Computed values

Q: What does r2SCAN give for Cu₂MnAl Heusler alloy [Fm3̄m, no. 225]?
A: The theoretical density is 6.74 g cm⁻³, the decomposition energy (negative if stable) is -5 meV atom⁻¹, the cohesive energy is 3.88 eV atom⁻¹ and the DOS(EF) is 0.30 per eV per atom.
In the lab, it shows a density of 6.55 g/cm³ (bcc, 298 K).

Q: What does r2SCAN give for SmMg₂Pt₂Sb₃ [P3m1, no. 156]?
A: The theoretical density is 8.41 g cm⁻³, the decomposition energy (negative if stable) is 34 meV atom⁻¹ and the DOS(EF) is 0.31 per eV per atom.

Task: estimate the r2SCAN+rVV10 result for NaMn₂AsTe [P3m1, no. 156].
Answer: theoretical density 4.65 g cm⁻³, decomposition energy (negative if stable) 37 meV atom⁻¹ and cohesive energy 3.36 eV atom⁻¹

Q: What does r2SCAN give for NaCaAl₄ [Pmma, no. 51]?
A: The theoretical density is 2.26 g cm⁻³, the cohesive energy is 3.09 eV atom⁻¹ and the DOS(EF) is 0.45 per eV per atom.

Q: What does r2SCAN give for BaRhPdZn3 [P-6m2]?
A: The theoretical density is 7.83 g cm⁻³, the cohesive energy is 3.11 eV atom⁻¹ and the DOS(EF) is 0.42 per eV per atom.

Task: estimate the r2SCAN+rVV10 result for WOCl₃ [Imm2, no. 44].
Answer: theoretical density 4.54 g cm⁻³, decomposition energy (negative if stable) 6 meV atom⁻¹ and cohesive energy 4.51 eV atom⁻¹

Q: What does r2SCAN+rVV10 give for Sr₂MgO₂Cl₂ [I4/mmm, no. 139]?
A: The theoretical density is 4.06 g cm⁻³, the decomposition energy (negative if stable) is 23 meV atom⁻¹ and the cohesive energy is 5.00 eV atom⁻¹.

Q: What does r2SCAN give for MoRu [P4/mmm, no. 123]?
A: The theoretical density is 11.22 g cm⁻³, the cohesive energy is 5.87 eV atom⁻¹ and the DOS(EF) is 1.04 per eV per atom.

Q: What does r2SCAN give for SrAlBO4 [P63]?
A: The theoretical density is 3.82 g cm⁻³ and the cohesive energy is 6.37 eV atom⁻¹.

Q: What does r2SCAN+D4 give for PH₃Cl₂ [R3m, no. 160]?
A: The theoretical density is 1.77 g cm⁻³ and the decomposition energy (negative if stable) is 10 meV atom⁻¹.

Q: What does PBE give for Mn₃N₂ [I4/mmm, no. 139] (spin-unpolarized)?
A: The theoretical density is 7.35 g cm⁻³, the cohesive energy is 4.45 eV atom⁻¹ and the DOS(EF) is 1.97 per eV per atom.

Q: What does PBE give for MnCrTe₂ [Pmma, no. 51]?
A: The theoretical density is 6.52 g cm⁻³, the decomposition energy (negative if stable) is 119 meV atom⁻¹, the cohesive energy is 3.26 eV atom⁻¹ and the DOS(EF) is 0.53 per eV per atom.

Q: What does r2SCAN+rVV10 give for KNbV2O8 [R-3m]?
A: The theoretical density is 3.02 g cm⁻³ and the cohesive energy is 5.97 eV atom⁻¹.

Task: estimate the r2SCAN+rVV10 result for HgTe [Pnma].
Answer: theoretical density 8.42 g cm⁻³, decomposition energy (negative if stable) 71 meV atom⁻¹ and cohesive energy 1.71 eV atom⁻¹
Measurements on HgTe (F-43m) find a cohesive energy of 1.65 eV per atom. Measurements on HgTe (zincblende, F-43m) find a density of 8.1 g/cm³ (300 K).

Task: estimate the r2SCAN result for Ba3Gd4O9 [R32].
Answer: theoretical density 6.95 g cm⁻³, decomposition energy (negative if stable) 33 meV atom⁻¹ and cohesive energy 6.34 eV atom⁻¹

Q: What does PBE give for D019 V3Sn [P63/mmc]?
A: The theoretical density is 7.21 g cm⁻³, the decomposition energy (negative if stable) is 43 meV atom⁻¹, the cohesive energy is 4.85 eV atom⁻¹ and the DOS(EF) is 1.37 per eV per atom.

Q: What does r2SCAN give for Li3Al2Nb3O12 [R-3]?
A: The theoretical density is 4.74 g cm⁻³, the decomposition energy (negative if stable) is 74 meV atom⁻¹ and the cohesive energy is 6.12 eV atom⁻¹.

Q: What does LAK give for KZnP [P-6m2]?
A: The theoretical density is 3.03 g cm⁻³.

Task: estimate the r2SCAN+rVV10 result for Rb2PaTaSe6 [P-3m1] (no spin).
Answer: theoretical density 5.60 g cm⁻³, cohesive energy 4.59 eV atom⁻¹ and DOS(EF) 0.092 per eV per atom

Q: What does r2SCAN+rVV10 give for Rb₃Y₄Sb₃S₁₂ [P1̄, no. 2]?
A: The theoretical density is 3.78 g cm⁻³, the decomposition energy (negative if stable) is 79 meV atom⁻¹ and the cohesive energy is 4.46 eV atom⁻¹.

Q: What does r2SCAN+rVV10 give for Ca₂FeGaO₅ [Ima2, no. 46]?
A: The theoretical density is 4.33 g cm⁻³, the decomposition energy (negative if stable) is -4 meV atom⁻¹ and the cohesive energy is 5.54 eV atom⁻¹.

Task: estimate the r2SCAN result for Pb₂ThO₄ [P4/nmm, no. 129].
Answer: theoretical density 9.16 g cm⁻³, decomposition energy (negative if stable) 17 meV atom⁻¹ and cohesive energy 5.77 eV atom⁻¹

Task: estimate the optB86b-vdW result for BaY₂S₂F₄ [I4mm, no. 107].
Answer: theoretical density 4.77 g cm⁻³

Q: What does PBE give for orthorhombic Ni₂Si?
A: The theoretical density is 7.29 g cm⁻³, the decomposition energy (negative if stable) is -44 meV atom⁻¹, the cohesive energy is 5.24 eV atom⁻¹ and the DOS(EF) is 0.51 per eV per atom.
Measurements on Ni2Si (Pnma) find a density of 7.4 g/cm³ (300 K).

Task: estimate the PBE result for ZrIr [Cmcm, no. 63].
Answer: theoretical density 12.72 g cm⁻³, decomposition energy (negative if stable) -116 meV atom⁻¹, cohesive energy 7.65 eV atom⁻¹ and DOS(EF) 0.36 per eV per atom

Q: What does r2SCAN give for ZrNiGe [P6₃mc, no. 186]?
A: The theoretical density is 7.76 g cm⁻³, the decomposition energy (negative if stable) is 31 meV atom⁻¹, the cohesive energy is 5.57 eV atom⁻¹ and the DOS(EF) is 0.20 per eV per atom.

Task: estimate the r2SCAN+rVV10 result for Cu₅Se₂S₁₀ [P2/m, no. 10].
Answer: theoretical density 4.49 g cm⁻³, decomposition energy (negative if stable) 45 meV atom⁻¹, cohesive energy 3.49 eV atom⁻¹ and DOS(EF) 0.43 per eV per atom

Q: What does PBEsol give for SrCdO₂ [P4/mmm, no. 123]?
A: The theoretical density is 6.444 g cm⁻³, the mean distance to the closest neighbouring atom is 2.451 Å, the average distance between Cd and its 6 nearest neighbours is 2.463 Å and the average distance between Sr and its 6 nearest neighbours is 2.463 Å.

Q: What does r2SCAN+rVV10 give for PbInO₂Cl [P4mm, no. 99]?
A: The theoretical density is 6.41 g cm⁻³, the decomposition energy (negative if stable) is 85 meV atom⁻¹ and the cohesive energy is 4.14 eV atom⁻¹.

Q: What does r2SCAN give for CsLi₂Cl₃ [Immm, no. 71]?
A: The theoretical density is 2.88 g cm⁻³, the decomposition energy (negative if stable) is 11 meV atom⁻¹ and the cohesive energy is 3.42 eV atom⁻¹.

Q: What does rev-vdW-DF2 give for Na₂PtBr₄ [P4/mmm, no. 123]?
A: The theoretical density is 4.74 g cm⁻³ and the decomposition energy (negative if stable) is 78 meV atom⁻¹.

Q: What does r2SCAN+U give for CsK₂Fe₃F₁₂ [Pmma, no. 51]?
A: The theoretical density is 3.58 g cm⁻³ and the decomposition energy (negative if stable) is 28 meV atom⁻¹.